Within HSE06 hybrid DFT, Bi₃Sr₄Li₄Sb (I4mm) is found to have a unit-cell volume (24 atoms) of 692.7 Å³.
Au₃PdMo₇V (C2/m) was studied in r2SCAN meta-GGA, where its unit cell volume (Z = 4) equals 758.4 Å³.
Within SevenNet-0 (machine-learned potential), LaTaO4 (P-4m2) is found to have a conventional cell volume of 74.71 Å³, a number of formula units Z of 1 and a volume per atom of 12.45 Å³.
Au₂CuPd₅ (I4/mmm) was studied in r2SCAN meta-GGA, where its unit cell volume (Z = 2) equals 242.6 Å³.
Within r2SCAN meta-GGA, ZnCdS₂ (Pmn2₁) is found to have a volume of the unit cell of 178.1 Å³ and a number of formula units Z of 2.
Within DFT (PBE), full-Heusler Co₂VSi is found to have a unit cell volume (16 atoms) of 182.3 Å³ and a volume per atom of 11.40 Å³.
Zr₂HfS₆ (P3̄1m) was studied in r2SCAN+D3(BJ), where its unit cell volume (9 atoms) equals 203.4 Å³.
SiAsS (P1̄) was studied in HSE06+D3, where its unit cell volume equals 143.5 Å³, its number of atoms in the cell equals 6 and its volume per atom equals 23.91 Å³.
Within r2SCAN+D3(BJ), PtV₂S₄Se₂ (P3m1) is found to have a unit cell volume (9 atoms) of 170.4 Å³.
TiSnS₂Te₂ (Imm2) was studied in r2SCAN meta-GGA, where its conventional cell volume (24 atoms) equals 677.2 Å³ and its volume per atom equals 28.21 Å³.
Within DFT (PBEsol), BaCsI₃ (Pnma) is found to have a unit cell volume of 957.2 Å³ and a number of formula units Z of 4.
Ti5SiAs2 (Amm2) was studied in r2SCAN meta-GGA, where its unit-cell volume equals 499.8 Å³, its number of formula units Z equals 4 and its volume per atom equals 15.62 Å³.
Within MACE-MPA-0 (machine-learned potential), Zr4Ti2TaBi (Amm2) is found to have a conventional cell volume of 335.1 Å³ and a number of atoms in the cell of 16.
Pt₂SrSb₂ (P2₁/m) was studied in r2SCAN meta-GGA, where its volume of the unit cell equals 234.0 Å³ and its number of formula units Z equals 2.
Within r2SCAN meta-GGA, GaAlPt₅Y (Fmm2) is found to have a unit-cell volume of 508.6 Å³ and a number of formula units Z of 4.
Within SOGGA, SnCuCl₃ (Pm) is found to have a cell volume V (Z = 1) of 130.3 Å³.
Within DFT (PBEsol), B1-molybdenum mononitride is found to have a conventional cell volume of 79.09 Å³ and a number of atoms in the cell of 8.
Within r2SCAN meta-GGA, PbPdDy (P6̄2m) is found to have a unit-cell volume (9 atoms) of 202.0 Å³ and a volume per atom of 22.45 Å³.
ReMo₃S₄Se₄ (P3m1) was studied in PBE+D3(BJ), where its cell volume equals 221.7 Å³, its number of formula units Z equals 1 and its volume per atom equals 18.47 Å³.
Ca₃PCl₃ perovskite was studied in r2SCAN+rVV10, where its unit cell volume equals 180.8 Å³, its number of atoms in the cell equals 7 and its volume per atom equals 25.83 Å³.
Within PBEsol+D3, chalcopyrite copper indium telluride is found to have a unit cell volume (Z = 4) of 470.3 Å³ and a volume per atom of 29.39 Å³.
Within MACE-MPA-0 (machine-learned potential), Mn2AlB2 MAB phase (Cmmm) is found to have a unit cell volume (10 atoms) of 90.40 Å³ and a volume per atom of 9.040 Å³.
BiAuCa (P6₃/mmc) was studied in BEEF-vdW, where its volume of the conventional unit cell (6 atoms) equals 174.1 Å³.
Within r2SCAN meta-GGA, MnNi3Ga (C2/c) is found to have a unit cell volume (20 atoms) of 232.2 Å³ and a volume per atom of 11.61 Å³.
GeSi₅N₈ (I4̄) was studied in DFT (PBEsol), where its unit cell volume equals 276.5 Å³ and its number of atoms in the cell equals 28.
Ti₂SrCaO₆ (Fm3̄m) was studied in DFT (PBEsol), where its cell volume equals 464.0 Å³ and its number of formula units Z equals 4.
Within r2SCAN+rVV10, Rb₂GeCl₆ (Fm3̄m) is found to have a unit cell volume of 947.2 Å³ and a number of atoms in the cell of 36.
CdMgSe₂ (I4̄2d) was studied in DFT (PBEsol), where its unit-cell volume equals 434.3 Å³, its number of formula units Z equals 4 and its volume per atom equals 27.14 Å³.
Within DFT (PBEsol), Zn₂Cd₂MgO₅ (Cm) is found to have a unit-cell volume of 268.7 Å³ and a number of formula units Z of 2.
Within HSEsol, NbTeCl (Pnma) is found to have a volume of the unit cell (24 atoms) of 596.2 Å³.
Within DFT-LDA, CuAlO2 (P4mm) is found to have a conventional cell volume of 40.22 Å³, a number of formula units Z of 1 and a volume per atom of 10.06 Å³.
thorium oxyselenide (ThOSe) (P4/nmm) was studied in DFT-LDA, where its unit cell volume equals 110.1 Å³ and its number of formula units Z equals 2.